DFT results

Al2Ca6N [No. 139]; DFT-r2SCAN; states at the Fermi level per eV per atom of its element (Ca 3d): 0.45; states at the Fermi level per eV per atom of its element (Al 3p): 1.53; states at the Fermi level per eV per atom of its element (N 2p): 0.020
CaNiCuGe2 [I-4m2]; DFT-r2SCAN; states at the Fermi level per eV per atom of its element (Ca 3d): 0.37; states at the Fermi level per eV per atom of its element (Ni 3d): 0.78; states at the Fermi level per eV per atom of its element (Cu 3d): 0.16; states at the Fermi level per eV per atom of its element (Ge 4s): 0.044; states at the Fermi level per eV per atom of its element (Ge 4p): 0.45
BiAu2Ag2 [No. 12]; DFT-r2SCAN; states at the Fermi level per eV per atom of its element (Ag 4d): 0.040; states at the Fermi level per eV per atom of its element (Au 5d): 0.067; states at the Fermi level per eV per atom of its element (Bi 6s): 0.027; states at the Fermi level per eV per atom of its element (Bi 6p): 0.46
SnZn2Au9Ca2 [No. 21]; DFT-r2SCAN; states at the Fermi level per eV per atom of its element (Ca 3d): 0.40; states at the Fermi level per eV per atom of its element (Au 5d): 0.088; states at the Fermi level per eV per atom of its element (Zn 3d): 0.008; states at the Fermi level per eV per atom of its element (Sn 5s): 0.14; states at the Fermi level per eV per atom of its element (Sn 5p): 0.50
GaPt9Y3B2 [No. 164]; DFT-r2SCAN; states at the Fermi level per eV per atom of its element (Y 4d): 0.14; states at the Fermi level per eV per atom of its element (Pt 5d): 0.085; states at the Fermi level per eV per atom of its element (Ga 4s): 0.025; states at the Fermi level per eV per atom of its element (Ga 4p): 0.13; states at the Fermi level per eV per atom of its element (B 2p): 0.15
AlGa14In [No. 38]; DFT-r2SCAN; states at the Fermi level per eV per atom of its element (In 5s): 0.11; states at the Fermi level per eV per atom of its element (In 5p): 0.21; states at the Fermi level per eV per atom of its element (Ga 4s): 0.11; states at the Fermi level per eV per atom of its element (Ga 4p): 0.24; states at the Fermi level per eV per atom of its element (Al 3p): 0.21
YPt2Ag [P4/mmm]; DFT-r2SCAN; states at the Fermi level per eV per atom of its element (Y 4d): 0.11; states at the Fermi level per eV per atom of its element (Pt 5d): 0.057; states at the Fermi level per eV per atom of its element (Ag 4d): 0.045
HfTiAs2Te2 [Imm2]; DFT-r2SCAN; states at the Fermi level per eV per atom of its element (Hf 5d): 0.12; states at the Fermi level per eV per atom of its element (Ti 3d): 0.21; states at the Fermi level per eV per atom of its element (As 4s): 0.004; states at the Fermi level per eV per atom of its element (As 4p): 0.069; states at the Fermi level per eV per atom of its element (Te 5s): 0.001; states at the Fermi level per eV per atom of its element (Te 5p): 0.11
SnIrNiLaP [No. 129]; DFT-r2SCAN; states at the Fermi level per eV per atom of its element (P 3p): 0.36
Ti2AsTe2 [No. 166]; r2SCAN+rVV10; states at the Fermi level per eV per atom of its element (Ti 3d): 0.85; states at the Fermi level per eV per atom of its element (As 4s): 0.008; states at the Fermi level per eV per atom of its element (As 4p): 0.076; states at the Fermi level per eV per atom of its element (Te 5s): 0.008; states at the Fermi level per eV per atom of its element (Te 5p): 0.19
Sn5GaIn8 [No. 82]; DFT-r2SCAN; states at the Fermi level per eV per atom of its element (In 5s): 0.13; states at the Fermi level per eV per atom of its element (In 5p): 0.34; states at the Fermi level per eV per atom of its element (Ga 4s): 0.095; states at the Fermi level per eV per atom of its element (Ga 4p): 0.45; states at the Fermi level per eV per atom of its element (Sn 5s): 0.079; states at the Fermi level per eV per atom of its element (Sn 5p): 0.57
RhRuYbGe2 [No. 119]; DFT-r2SCAN; states at the Fermi level per eV per atom of its element (Yb 5d): 0.25; states at the Fermi level per eV per atom of its element (Yb 4f): 2.56; states at the Fermi level per eV per atom of its element (Ru 4d): 0.52; states at the Fermi level per eV per atom of its element (Rh 4d): 0.23; states at the Fermi level per eV per atom of its element (Ge 4s): 0.027; states at the Fermi level per eV per atom of its element (Ge 4p): 0.15
Fe4CaGe6 [No. 121]; DFT-r2SCAN; states at the Fermi level per eV per atom of its element (Ca 3d): 0.11; states at the Fermi level per eV per atom of its element (Fe 3d): 0.79; states at the Fermi level per eV per atom of its element (Ge 4s): 0.017; states at the Fermi level per eV per atom of its element (Ge 4p): 0.14
ZnPtPd14 [No. 123]; DFT-r2SCAN; states at the Fermi level per eV per atom of its element (Pd 4d): 1.18; states at the Fermi level per eV per atom of its element (Pt 5d): 1.32; states at the Fermi level per eV per atom of its element (Zn 3d): 0.010
Ba2PtGe3 [Fmmm]; DFT-r2SCAN; states at the Fermi level per eV per atom of its element (Ba 5d): 0.46; states at the Fermi level per eV per atom of its element (Pt 5d): 0.36; states at the Fermi level per eV per atom of its element (Ge 4s): 0.014; states at the Fermi level per eV per atom of its element (Ge 4p): 0.48
NiCa5 [No. 62]; DFT-r2SCAN; states at the Fermi level per eV per atom of its element (Ca 3d): 0.57; states at the Fermi level per eV per atom of its element (Ni 3d): 0.27
GaIn12Mg6 [No. 148]; DFT-r2SCAN; states at the Fermi level per eV per atom of its element (In 5s): 0.13; states at the Fermi level per eV per atom of its element (In 5p): 0.40; states at the Fermi level per eV per atom of its element (Ga 4s): 0.12; states at the Fermi level per eV per atom of its element (Ga 4p): 0.34
Ta4Ti2C3S3 [No. 15]; DFT-r2SCAN; states at the Fermi level per eV per atom of its element (Ti 3d): 0.64; states at the Fermi level per eV per atom of its element (Ta 5d): 0.42; states at the Fermi level per eV per atom of its element (C 2p): 0.058; states at the Fermi level per eV per atom of its element (S 3p): 0.089
Ag4ScLa5 [No. 123]; DFT-r2SCAN; states at the Fermi level per eV per atom of its element (La 5d): 1.09; states at the Fermi level per eV per atom of its element (La 4f): 0.12; states at the Fermi level per eV per atom of its element (Sc 3d): 1.32; states at the Fermi level per eV per atom of its element (Ag 4d): 0.067
AuLa3Te2 [No. 12]; r2SCAN+rVV10; states at the Fermi level per eV per atom of its element (La 5d): 1.27; states at the Fermi level per eV per atom of its element (La 4f): 0.13; states at the Fermi level per eV per atom of its element (Au 5d): 0.058; states at the Fermi level per eV per atom of its element (Te 5s): 0.010; states at the Fermi level per eV per atom of its element (Te 5p): 0.11
Ni12FeSi3 [No. 123]; DFT-r2SCAN; states at the Fermi level per eV per atom of its element (Fe 3d): 0.11; states at the Fermi level per eV per atom of its element (Ni 3d): 0.61; states at the Fermi level per eV per atom of its element (Si 3p): 0.11
Fe21Mn2B6 [No. 225]; DFT-r2SCAN; states at the Fermi level per eV per atom of its element (Mn 3d): 0.50; states at the Fermi level per eV per atom of its element (Fe 3d): 0.72; states at the Fermi level per eV per atom of its element (B 2p): 0.25
Ag5Y4Ba [No. 123]; DFT-r2SCAN; states at the Fermi level per eV per atom of its element (Ba 5d): 0.97; states at the Fermi level per eV per atom of its element (Y 4d): 0.92; states at the Fermi level per eV per atom of its element (Ag 4d): 0.056
Pr2Pd3Ge5 [Ibam]; DFT-r2SCAN; states at the Fermi level per eV per atom of its element (Pr 5d): 0.34; states at the Fermi level per eV per atom of its element (Pd 4d): 0.22; states at the Fermi level per eV per atom of its element (Ge 4s): 0.068; states at the Fermi level per eV per atom of its element (Ge 4p): 0.23
Ta3Ca2Na2O10 [No. 139]; DFT-r2SCAN; states at the Fermi level per eV per atom of its element (Ca 3d): 0.036; states at the Fermi level per eV per atom of its element (Ta 5d): 0.38; states at the Fermi level per eV per atom of its element (O 2p): 0.019
PtTi6Sb [No. 200]; DFT-r2SCAN; states at the Fermi level per eV per atom of its element (Ti 3d): 0.86; states at the Fermi level per eV per atom of its element (Pt 5d): 0.11; states at the Fermi level per eV per atom of its element (Sb 5s): 0.013; states at the Fermi level per eV per atom of its element (Sb 5p): 0.096
IrRhHf [No. 194]; DFT-r2SCAN; states at the Fermi level per eV per atom of its element (Hf 5d): 0.33; states at the Fermi level per eV per atom of its element (Rh 4d): 0.50; states at the Fermi level per eV per atom of its element (Ir 5d): 0.57
CuTbGe [No. 186]; DFT-r2SCAN; states at the Fermi level per eV per atom of its element (Tb 5d): 0.41; states at the Fermi level per eV per atom of its element (Cu 3d): 0.066; states at the Fermi level per eV per atom of its element (Ge 4s): 0.004; states at the Fermi level per eV per atom of its element (Ge 4p): 0.10
Pt3Cu3Ga2 [Pmmm]; DFT-r2SCAN; states at the Fermi level per eV per atom of its element (Pt 5d): 0.18; states at the Fermi level per eV per atom of its element (Cu 3d): 0.12; states at the Fermi level per eV per atom of its element (Ga 4s): 0.029; states at the Fermi level per eV per atom of its element (Ga 4p): 0.27
In12Pd7La2 [No. 174]; DFT-r2SCAN; states at the Fermi level per eV per atom of its element (La 5d): 0.62; states at the Fermi level per eV per atom of its element (La 4f): 0.076; states at the Fermi level per eV per atom of its element (Pd 4d): 0.15; states at the Fermi level per eV per atom of its element (In 5s): 0.040; states at the Fermi level per eV per atom of its element (In 5p): 0.25
Zn2CuFe [No. 166]; DFT-r2SCAN; states at the Fermi level per eV per atom of its element (Fe 3d): 0.78; states at the Fermi level per eV per atom of its element (Cu 3d): 0.071; states at the Fermi level per eV per atom of its element (Zn 3d): 0.009
Fe7CoSr7BaO24 [No. 160]; r2SCAN+U; states at the Fermi level per eV per atom of its element (Ba 5d): 0.002; states at the Fermi level per eV per atom of its element (Sr 4d): 0.002; states at the Fermi level per eV per atom of its element (Co 3d): 0.10; states at the Fermi level per eV per atom of its element (Fe 3d): 0.11; states at the Fermi level per eV per atom of its element (O 2p): 0.16